Computed values

r2SCAN predicts that Y₃GaO₆ [Cmc2₁] has a compliances at 0 K (S11) of 4.46 1/TPa, a compliances at 0 K (S22) of 4.82 1/TPa, a compliances at 0 K (S33) of 3.86 1/TPa, a compliances at 0 K (S12) of -1.04 1/TPa, a compliances at 0 K (S13) of -1.00 1/TPa and a compliances at 0 K (S23) of -1.10 1/TPa.
r2SCAN gives ordered V₃W₁.₅Mo₀.₅ [P2₁/m] a states at Fermi level with spin-orbit coupling of 0.90 per eV per atom.
r2SCAN predicts that Ba₆IrAu [C2/m] has a density of 4.87 g/cm³, an energy above competing phases of -2 meV/atom, a cohesive energy of 3.19 eV/atom and a states at Fermi level of 0.80 per eV per atom.
HSE06 gives ZrSi₂(010)/Si(001) contact with Ga dopant atoms on interfacial Si sites (1.69×10¹⁴/cm²) (remark: a lone dopant may differ; an idealized interface; the same calculation in r2SCAN failed its lab check) a shift of the electron barrier (doped less clean) of 0.04 eV.
r2SCAN gives Mg₅MnRh₆ [Cmmm] a bulk modulus of 135 GPa.
r2SCAN predicts that La₂Pt₂O₅ [P4₂/m] has a mean Bader charge (La) of 2.12 e, a mean Bader charge (Pt) of 0.75 e and a mean Bader charge (O) of -1.15 e.
HSE06 gives SrHfP₂ [R3̄m] a density of states within about 0.2 eV of the Fermi level of 0.069 states/eV per atom.
r2SCAN predicts that PTe [I4/mmm] has a density of states within about 0.2 eV of the Fermi level of 0.373 states/eV per atom and a mean Fermi velocity of 10.76 10⁵ m/s.
r2SCAN with HSE06 band edges gives an oxygen dopant on an arsenic site in CuGa₃As₂Se₂ [P4̄m2] (remark: further charges may be stable) a unpaired electrons (charge 0) of 1 and a unpaired electrons (charge -1) of 0.00.
r2SCAN shifted to the HSE06 gap predicts that Sr₂Sn₃O₈ [P6₃mc] has a refractive index at long wavelengths of 1.81, an electronic permittivity of 3.27, a refractive index at 589 nm of 1.84, a birefringence at long wavelengths of 0.067, a birefringence at 589 nm of 0.071 and a Abbe number of 35.
r2SCAN+rVV10 predicts that Cmcm CaTi2O4(001) on R-3c Al2O3(01-12) (remark: this method failed a lab check: work of separation) has a work of separation of 1.32 J/m².
r2SCAN gives Ba₅Ga₂Sb [I4/mcm] a quadrupole coupling size (Sb) of 73.6 MHz and a highest NQR line (Sb) of 22.1 MHz.